Computed values

According to r2SCAN, Cd2ZnS2Se (Cmc21) has a unit cell volume (24 atoms) of 582.6 Å³.
According to PBEsol, Fe3Pt2Pd (P4/mmm) has a cell volume (6 atoms) of 80.10 Å³.
At the PBEsol level, tetragonal perovskite SrHfO3 shows a conventional cell volume of 268.8 Å³ and a number of atoms in the cell of 20.
According to PBEsol, SnMgSe2 (R-3m) has a cell volume V (hexagonal axes, 12 atoms) of 283.6 Å³.
At the r2SCAN level, Fe4ZnGa (C2/m) shows a unit cell volume of 146.1 Å³ and a number of formula units Z of 2.
According to PET-OMat-S (machine-learned potential), CrTi2NbN4 (I-4m2) has a volume of the conventional unit cell of 157.9 Å³, a number of formula units Z of 2 and a volume per atom of 9.866 Å³.
At the HSEsol level, Al2NP (P3m1) shows a cell volume V of 58.77 Å³, a number of atoms in the cell of 4 and a volume per atom of 14.69 Å³.
At the r²SCAN+U level, Li4CoFe3O8 (C2/m) shows a volume of the unit cell (Z = 2) of 290.6 Å³.
According to LDA, NbSn2PtSe8 (P2/m) (remark: doubtful: it relaxed to a cell whose proportions differ from the given one's by over 8%) has a volume of the conventional unit cell of 275.6 Å³ and a number of atoms in the cell of 12.
At the SevenNet-l3i5+D3(BJ) (machine-learned potential) level, Ca6SO2Br6 (P-31m) shows a conventional cell volume of 368.6 Å³ and a number of atoms in the cell of 15.
According to r2SCAN, Zr8O3N6 (R-3m) has a conventional cell volume (hexagonal axes) of 624.2 Å³ and a number of formula units Z of 3.
At the r2SCAN level, KY2F7 (Cmmm) shows a cell volume V of 338.7 Å³ and a number of formula units Z of 2.